First-principles data

YTaIr2Al in I-4m2 by DFT (r2SCAN) => mean imaginary part of the interband dielectric function from 800 to 2500 nm 35
Pd3InAl in P21/m by DFT (r2SCAN) => mean imaginary part of the interband dielectric function from 800 to 2500 nm 40